First-principles data

B₄PSb₃ [Cm, no. 8]; PET-OMAD-S (machine-learned potential); unit cell volume (Z = 2): 257.1 Å³
NaInBiH [P6₃mc, no. 186]; DFT (LDA); unit cell volume: 192.1 Å³; number of formula units Z: 2
ScTa₄C₄ [I4/m, no. 87]; DFT-r2SCAN; unit cell volume (Z = 2): 225.5 Å³; volume per atom: 12.53 Å³
CoAgAs2 [P-3m1]; DFT-PBE; unit cell volume (4 atoms): 68.76 Å³
Be₂CrF₇ [R3̄m, no. 166]; r2SCAN+U; unit cell volume (hexagonal axes): 445.2 Å³; number of atoms in the cell: 30
low quartz (SiO₂); MACE-MPA-0+D3(BJ) (machine-learned potential); unit cell volume (9 atoms): 113.8 Å³
TlLa₆Te₈ [Fm3̄m, no. 225]; r2SCAN+rVV10; unit cell volume: 2152 Å³; number of atoms in the cell: 60
Mg2FeH6 [Fm-3m]; PET-OMat-S (machine-learned potential); unit cell volume (36 atoms): 262.3 Å³
Sc5Co4Cu [P4/mmm]; SevenNet-l3i5 (machine-learned potential); unit cell volume (Z = 1): 156.7 Å³; volume per atom: 15.67 Å³
ZrSnSe2Te2 [P-3m1]; rev-vdW-DF2; unit cell volume: 173.3 Å³; number of formula units Z: 1
NiIr₇ [I4/mmm, no. 139]; optB86b-vdW; unit cell volume (Z = 2): 224.1 Å³
In4GaAs5 [I-4]; HISS; unit cell volume: 533.9 Å³; number of formula units Z: 2
Tl₂SnCl₆ [Fm3̄m, no. 225]; DFT (LDA); unit cell volume (36 atoms): 902.9 Å³
Cu2Se [P43212]; PET-OMat-S (machine-learned potential); unit cell volume: 199.4 Å³; number of atoms in the cell: 12
LiNiMnO4 [Imma]; DFT-r2SCAN; unit cell volume (Z = 4): 265.4 Å³
Ti₂Ta₃V₃ [Immm, no. 71]; SevenNet-0 (machine-learned potential); unit cell volume: 257.7 Å³; number of formula units Z: 2
Sc₂SeO₆ [P321, no. 150]; DFT-r2SCAN; unit cell volume (Z = 3): 298.4 Å³; volume per atom: 11.05 Å³
Mn₅Fe [P6̄m2, no. 187]; PET-OMat-S (machine-learned potential); unit cell volume: 64.98 Å³; number of atoms in the cell: 6; volume per atom: 10.83 Å³
MnAlOF5 [Pc]; r2SCAN+U; unit cell volume: 168.5 Å³; number of atoms in the cell: 16
Sr₂GeO₄ [Ama2, no. 40]; DFT-HSE06; unit cell volume (Z = 4): 436.7 Å³
HfNi₁₂In₂Ga₁₃ [I4̄m2, no. 119]; r2SCAN+rVV10; unit cell volume: 771.1 Å³; number of atoms in the cell: 56
Mg2Pd [P-3m1]; MS1; unit cell volume: 104.2 Å³; number of formula units Z: 2
Rb₂TlSb [P2₁/m, no. 11]; r2SCAN+rVV10; unit cell volume (8 atoms): 344.7 Å³; volume per atom: 43.09 Å³
Fr₃HBrCl [C2/m, no. 12]; AM05; unit cell volume: 1073 Å³; number of atoms in the cell: 24; volume per atom: 44.73 Å³